First-principles data

tetragonal CrNi₆Sn (space group P4/mmm, #123) by DFT-r2SCAN -> unit cell volume 94.11 Å³, number of formula units Z 1, volume per atom 11.76 Å³
monoclinic GeGa₂S₄ (space group C2/m, #12) by DFT-r2SCAN -> unit cell volume (Z = 2) 277.7 Å³, volume per atom 19.84 Å³
hexagonal VSe (space group P6₃/mmc, #194) by DFT-r2SCAN -> unit cell volume (4 atoms) 73.68 Å³
cubic AlNbO₄ (space group F4̄3m, #216) by MACE-MPA-0 (machine-learned potential) -> unit cell volume 585.5 Å³, number of formula units Z 4
Mo2SiO7 (space group P4/mbm) by r2SCAN+rVV10 -> unit cell volume 237.6 Å³, number of atoms in the cell 20
trigonal Rb₂LiAlF₆ (space group P3̄m1, #164) by DFT-r2SCAN -> unit cell volume (10 atoms) 146.1 Å³, volume per atom 14.61 Å³
tetragonal Ba₂TaO₄ (space group I4/mmm, #139) by SevenNet-0 (machine-learned potential) -> unit cell volume 234.2 Å³, number of atoms in the cell 14
tetragonal In₂Al (space group P4/mbm, #127) by DFT-r2SCAN -> unit cell volume (6 atoms) 141.4 Å³, volume per atom 23.56 Å³
InGa2Al3N6 (space group P3m1) by MACE-MPA-0 (machine-learned potential) -> unit cell volume 141.8 Å³, number of formula units Z 1, volume per atom 11.81 Å³
orthorhombic CoSi (space group Pnma, #62) by DFT-r2SCAN -> unit cell volume (8 atoms) 90.79 Å³
cubic RaZrSe₃ (space group Pm3̄m, #221) by r2SCAN+rVV10 -> unit cell volume (5 atoms) 145.8 Å³, volume per atom 29.15 Å³
TlAg7(P2O7)4 (space group P1) by DFT-r2SCAN -> unit cell volume 558.4 Å³, number of formula units Z 1, volume per atom 12.69 Å³
orthorhombic LiSi₂N₃ (space group Cmc2₁, #36) by DFT-r2SCAN -> unit cell volume (Z = 4) 232.6 Å³
monoclinic Ti₅NbC₃ (space group C2/m, #12) by DFT-r2SCAN -> unit cell volume (36 atoms) 479.9 Å³, volume per atom 13.33 Å³
cubic Laves phase SrPt₂ by PET-MAD-S 1.6 (machine-learned potential) -> unit cell volume 479.0 Å³, number of formula units Z 8, volume per atom 19.96 Å³
antifluorite Be₂C by LAK -> unit cell volume 80.60 Å³, number of formula units Z 4
FeCo5 (space group P-62m) by DFT-HSE06 (remark: doubtful: the cell isn't fully relaxed) -> unit cell volume (6 atoms) 71.13 Å³, volume per atom 11.85 Å³
monoclinic Ge₃Sn (space group P2₁/m, #11) by DFT-PBEsol -> unit cell volume 205.2 Å³, number of formula units Z 2, volume per atom 25.65 Å³
tetragonal Hf₂Au₃ (space group P4/nmm, #129) by MACE-MPA-0 (machine-learned potential) -> unit cell volume 189.3 Å³, number of atoms in the cell 10
Sc2Rh2In (space group Immm) by DFT-r2SCAN -> unit cell volume 186.3 Å³, number of formula units Z 2
BeZnO2 (space group Cm) by MACE-MPA-0 (machine-learned potential) -> unit cell volume 225.5 Å³, number of formula units Z 6
orthorhombic PtGe₂ (space group Pnnm, #58) by DFT-PBEsol -> unit cell volume 104.7 Å³, number of formula units Z 2
orthorhombic KCuCdS₂ (space group Cmme, #67) by DFT-r2SCAN -> unit cell volume 490.3 Å³, number of formula units Z 4
trigonal Rb₃Cl₂Br (space group P3̄m1, #164) by DFT (LDA) -> unit cell volume (6 atoms) 203.4 Å³